First-principles data

| compound | space group | case | functional | remark | formation enthalpy [eV per atom] |
|---|---|---|---|---|---|
| Sr2PtSn6 | Amm2 | - | r²SCAN | - | -0.51 |
| Rh3Pt | I4/mmm | - | GGA-PBEsol | - | -0.02 |
| Sr7Ca3 | C2/m | - | r²SCAN | - | 0.00 |
| Zn5MnPt6 | Immm | - | r2SCAN+rVV10 | not the ground state; doubtful: it includes the strain energy of another functional's geometry | -0.64 |
| Sr2Ru2As2N | C2/m | - | r²SCAN | - | -0.80 |
| HgN2 | C2/m | - | r²SCAN | - | 0.06 |
| C14 ScMn2 | P63/mmc | - | revPBE+D3 | - | -0.21 |
| C4H2N2O2STl2 | P2_1/c | - | r2SCAN+rVV10 | - | -0.42 |
| LaZn2InAl | I-4m2 | - | r²SCAN | - | -0.49 |
| HfRu2B2 | I4/mmm | - | BEEF-vdW | - | -0.44 |
| SrY2O4 | Fd-3m | - | HSE | - | -3.46 |
| InWO3 | P-1 | spin-restricted | r²SCAN | - | -1.83 |
| Nd4Zr3TiO14 | R-3m | - | r²SCAN | - | -3.70 |
| Sn3Se4S2 | Cm | - | r2SCAN+rVV10 | doubtful: it includes the strain energy of another functional's geometry | -0.49 |
| ScAgF4 | P4/mmm | - | RPA@r2SCAN | - | -3.07 |
| Zr2Ge | I4/mcm | - | r²SCAN | - | -0.81 |
| ZrMo2S8 | C2/m | - | DFT-LDA | doubtful: it includes the strain energy of another functional's geometry | -0.60 |
| Mg2Au3Zn | P4/mmm | - | r²SCAN | - | -0.49 |
| Sr2Cu7Al12 | P-3 | - | r²SCAN | - | -0.23 |
| NbCu | P4/mmm | - | PET-OMat-S (machine-learned potential) | - | 0.10 |
| Al2GaP2As | I4mm | - | HSE | doubtful: it includes the strain energy of another functional's geometry | -0.21 |
| Cd2Hg2Se3S | C2 | - | vdW-DF3-opt2 | - | -0.36 |
| TaNbRh6 | P4/mmm | - | r²SCAN | - | -0.61 |
| Ti6CoAs2 | P-62m | - | r²SCAN | - | -0.72 |